Computed values

Crystal; Symmetry; System; measured; Theory; Remark; Result
monoclinic ScHf5; Cm, monoclinic; -; -; r2SCAN; -; "Sc 3d projected DOS at the Fermi level (states/eV per Sc atom) 0.54; Hf 5d projected DOS at the Fermi level (states/eV per Hf atom) 0.56"
orthorhombic La4SbTe3; Cmmm, orthorhombic; -; -; r2SCAN+rVV10; metallic, and in good metals electrons carry most of the heat; "bulk/shear modulus ratio 2.04; longitudinal acoustic velocity 3.90 km s⁻¹; shear sound velocity 2.12 km s⁻¹; Debye-averaged speed of sound 2.37 km s⁻¹; Debye temperature θ_D 218 K; minimum phonon thermal conductivity 0.43 W/mK"
orthorhombic ZrRhP; Pnma, orthorhombic; p-type carriers; -; r2SCAN with spin–orbit coupling; The undoped crystal's own electrons and holes change the coefficient by 10 μV/K or more up to 10²¹ per cm³ at 300 K, up to 10²¹ at 600 K and up to 10²¹ at 900 K, and the second set's often at heavier doping and lower temperature too. Those values, of which some even have their sign reversed, hang on the overlap, and on giving electrons and holes the same relaxation time. r2SCAN can close a real gap. HSE06 gives these bands no gap; "maximum power factor divided by relaxation time at 300 K 14 ×10¹⁰ W/(m K² s); maximum power factor divided by relaxation time at 600 K 19 ×10¹⁰ W/(m K² s); maximum power factor divided by relaxation time at 900 K 12 ×10¹⁰ W/(m K² s)"
monoclinic TlYFeCl6; C2, monoclinic; -; -; r2SCAN+U+rVV10; -; "E above hull 41 meV per atom; theoretical density 3.56 g/cc; formation energy per atom including spin-orbit coupling -1.791 eV/atom"
NaGeO6I; P312; -; -; PBEsol; -; computed VBM–CBM gap 2.51 eV
trigonal Li2TaNbO4; P-3m1, trigonal; 2 + 2 superlattice; -; PBEsol; -; formation energy from the elements -2.51 eV/atom
monoclinic CuIrTaO6; Pc, monoclinic; -; -; r2SCAN+U; -; "first-neighbor distance r(Ir–O) 1.88 angstrom; first-neighbor distance r(Ta–O) 1.93 angstrom; first-neighbor distance r(Cu–O) 1.98 angstrom"
rhombohedral In3VO6; R-3, rhombohedral; -; -; r2SCAN+U; -; average volume per atom 12.4 Å3/atom
alpha-PbO2-type SnO2; -; -4.5% biaxial strain in the (100) plane, other dimensions held; unstrained SnO2 (rutile, P42/mnm): refractive index 2.006; SCAN; -; "onset energy of strong light absorption (abs. coeff. 10/μm) 4.819 eV; R at 589 nm 10.80 %; real part of the complex refractive index at 589 nm 1.979; Im(ñ) at 589 nm 0.000; real part of the complex refractive index at 193 nm 2.218; Im(ñ) at 193 nm 0.354"
orthorhombic CoV2O6·2H2O; Pnma, orthorhombic; -; -; r2SCAN+U; -; "conduction-band density-of-states effective mass 8.9 m_e; N_C (300 K) 6.7e+20 cm⁻³; CB1–CB2 separation within the CBM spin channel 0.00 eV; m_h* (DOS) 22 m_e; N_v at 300 K 2.5e+21 cm⁻³; ΔE to next VB (same spin) 0.00 eV"
MoMnFeAl; F-43m; -; -; r2SCAN; -; average volume per atom 13.4 Å3/atom
monoclinic K2GeTeS2; C2/m, monoclinic; -; -; r2SCAN+rVV10; -; "E above hull 14 meV per atom; crystal binding energy relative to isolated atoms 3.41 eV/atom; theoretical density 3.10 g/cc; formation energy per atom including spin-orbit coupling -0.979 eV/atom"
tetragonal KNaTa2O6; P4/mmm, tetragonal; -; -; r2SCAN; -; energy spacing of the two uppermost valence bands 0.00 eV
cubic NbWFe4; F-43m, cubic; -; -; r2SCAN; -; "plasma frequency ω_p 3.49 eV; rms Fermi velocity ⟨v_F²⟩^(1/2) 3.18 ×10⁵ m/s; product of resistivity and mean free path 13.5 ×10⁻¹⁶ Ω m²; spin polarisation of the current -22 %"
Ba3NdRu2O9; P63/m; -; -; r2SCAN; -; "one-dimensional rms displacement of Ba atoms at 0 K 0.040 angstrom; one-dimensional rms displacement of Nd atoms at 0 K 0.030 angstrom; one-dimensional rms displacement of Ru atoms at 0 K 0.031 angstrom; one-dimensional rms displacement of O atoms at 0 K 0.064 angstrom"
monoclinic Ag2Ga2SeS3; C2, monoclinic; -; -; r2SCAN with spin–orbit coupling; -; "intrinsic Seebeck coefficient along the direction of highest electrical conductivity at 900 K -592 μV K⁻¹; intrinsic thermopower along the second most conductive direction at 900 K -620 μV K⁻¹; intrinsic Seebeck coefficient along the least conductive principal axis at 900 K -647 μV K⁻¹"
orthorhombic K2NbO2F3; Pnma, orthorhombic; -; -; r2SCAN; -; bulk elastic modulus 37 GPa
NaScSe2; R-3m; temperature: 300; -; Boltzmann equation in PET-MAD, on a structure that the potential relaxed and DFT didn't; -; "average lattice thermal conductivity at 300 K from the Boltzmann transport equation with a machine-learned potential 5.21 W/mK; largest principal value of the lattice thermal conductivity tensor at 300 K (machine learning interatomic potential, phonon BTE) 6.64 W/mK; lowest principal lattice thermal conductivity (LTC) at 300 K from a phonon BTE calculation with a machine learning potential (MLP) 2.35 W/mK; anisotropy factor κ_lat(max)/κ_lat(min) at T = 300 K from the BTE with MLIP force constants 2.83; isotropic average of κ_l at 300 K in the absence of isotopic disorder (MLFF-based Boltzmann transport calculation) 5.33 W/mK; avg. phonon linewidth/frequency (300 K, BTE, ML potential) 1.80 %"
rhombohedral Ca3Mg7Zn2; R-3m, rhombohedral; -; -; r2SCAN; -; "plasma frequency ω_p 4.56 eV; rms Fermi velocity ⟨v_F²⟩^(1/2) 5.98 ×10⁵ m/s; product of resistivity and mean free path 15.5 ×10⁻¹⁶ Ω m²; plasma frequency along the direction where it is lowest 4.32 eV; max. plasma freq. 5.02 eV; resistivity–mean free path product along the best axis 13.7 ×10⁻¹⁶ Ω m²"
monoclinic In5Ga2Sn4; P2/m, monoclinic; 119Sn Mössbauer effect; -; r2SCAN; -; mean IS (vs. CaSnO3 or SnO2) 2.84 mm/s
orthorhombic Al2TaC2; Immm, orthorhombic; at 1.5 GPa; -; LDA; -; electronic density of states near the Fermi level (within about 0.2 eV) 0.432 states/eV per atom
tetragonal Hf4WN4; I4/m, tetragonal; +3.6% biaxial strain in the (100) plane, other dimensions held; -; r2SCAN; -; "mean nearest-neighbour (NN) spacing 2.213 angstrom; shortest W nearest-neighbour distance 2.251 angstrom; distance from tungsten to the furthest atom in its first coordination sphere 2.329 angstrom"
tetragonal FeCo3Ni4; I4/mmm, tetragonal; -; -; r2SCAN; -; "electron mean free path–resistivity product λρ_0 8.7 10⁻¹⁶ Ω m²; ρ_0λ along the optimal transport axis 8.5 10⁻¹⁶ Ω m²; worst-axis ρλ product 8.8 10⁻¹⁶ Ω m²; degree of current spin polarization (negative when minority-spin dominated) 65 %"
orthorhombic GaTeBr; Pnnm, orthorhombic; scheme: MBD-FI, parts: layers; -; HSE06 without dispersion (on r2SCAN+D3's structures); -; HSE06 exfoliation energy without dispersion correction -1.4 meV Å⁻²